Calculated properties

BaSr3Ti4O12 [Amm2, #38] | SG4 | unit cell volume: 482.4 Å³ | number of formula units Z: 2 | volume per atom: 12.06 Å³
ThPb [Cmcm, #63] | r²SCAN | cell volume V: 255.7 Å³ | number of atoms in the cell: 8 | volume per atom: 31.96 Å³
LuNi4Ga2Al [R-3m, #166] | MACE-MPA-0 (machine-learned potential) | cell volume (hexagonal axes): 334.3 Å³ | number of atoms in the cell: 24
OsAsS [Fdd2, #43] | r²SCAN | unit cell volume: 789.1 Å³ | number of formula units Z: 16
PtNiGeSi [P4mm] | GGA-PBE | unit-cell volume: 57.24 Å³ | number of atoms in the cell: 4
Sc3Se [Cmcm, #63] | r²SCAN | cell volume V: 342.2 Å³ | number of formula units Z: 4 | volume per atom: 21.39 Å³
HfNb3N4 [C2/m] | r²SCAN | unit cell volume (32 atoms): 347.4 Å³
YZrP2 [R-3m, #166] | r²SCAN | unit-cell volume (hexagonal axes): 245.2 Å³ | number of formula units Z: 3
NdCo4B [P6/mmm, #191] | r²SCAN | cell volume: 153.1 Å³ | number of atoms in the cell: 12 | volume per atom: 12.76 Å³
KRb2ScCl6 [R-3, #148] | r²SCAN | volume of the unit cell (hexagonal axes, Z = 3): 937.3 Å³
Nb4CrC4 [I4/m, #87] | r²SCAN | volume of the unit cell (18 atoms): 219.2 Å³
BiIrBr [P-3m1, #164] | r2SCAN+D4 | volume of the conventional unit cell (6 atoms): 159.4 Å³ | volume per atom: 26.56 Å³